Simulation summary

With DFT-r2SCAN, we obtain for Mg2Zn3Ga (space group P63/mmc) a cell volume of 197.5 Å³ and a number of formula units Z of 2.
With DFT-r2SCAN, we obtain for Au2AgSb (space group Pmmm, no. 47) a cell volume (Z = 1) of 82.44 Å³.
With DFT-PBEsol, we obtain for GaNbO4 (space group C2/m, no. 12) a cell volume of 298.8 Å³ and a number of formula units Z of 4.
With DFT-PBEsol, we obtain for CoW (space group Pmma, no. 51) a cell volume of 50.80 Å³ and a number of atoms in the cell of 4.
Calculations on hexagonal-diamond Ge with DFT-PBEsol yield a cell volume (4 atoms) of 91.77 Å³.
Calculations on RbMnO2 (space group I-42d) with r2SCAN+rVV10 yield a cell volume (16 atoms) of 257.6 Å³.
With DFT-HSE06, we obtain for PdZn (space group P213, no. 198) a cell volume (Z = 4) of 117.0 Å³.
Calculations on cubic KTaO3 with WC yield a cell volume of 63.29 Å³ and a number of formula units Z of 1.
Calculations on BaMoO3 (space group P4/mmm) with r2SCAN+U yield a cell volume (10 atoms) of 136.1 Å³.
With PET-OMAD-S (machine-learned potential), we obtain for Hf4CN3 (space group Cmmm, no. 65) a cell volume of 185.3 Å³, a number of atoms in the cell of 16 and a volume per atom of 11.58 Å³.
With DFT-r2SCAN, we obtain for Nb2Ir3Pt3 (space group Fmmm, no. 69) a cell volume (32 atoms) of 487.0 Å³.
Calculations on LaGa3 (space group P63/mmc, no. 194) with DFT-r2SCAN yield a cell volume of 173.0 Å³ and a number of atoms in the cell of 8.
Calculations on Sc4As3S (space group Cmmm, no. 65) with DFT-r2SCAN yield a cell volume (Z = 2) of 317.1 Å³.
With PET-OMAD-S (machine-learned potential), we obtain for alpha-GeTe (space group R3m, no. 160) a cell volume (hexagonal axes, Z = 3) of 156.5 Å³ and a volume per atom of 26.08 Å³.
With r2SCAN+rVV10, we obtain for ZnAu2SiS4 (space group P-42c, no. 112) a cell volume of 424.6 Å³ and a number of formula units Z of 2.
With rMS-RPBEl, we obtain for PdNi2Tl (space group P4/mmm, no. 123) a cell volume (Z = 1) of 57.49 Å³.